{"formula": "cubic Ba2ZnPtO6", "sg": "Fm-3m, cubic", "xc": "r2SCAN", "n(O 2p) per atom summed over filled states": 5.1, "O 2p-band center vs. E_F (occupied states) [eV]": -2.58}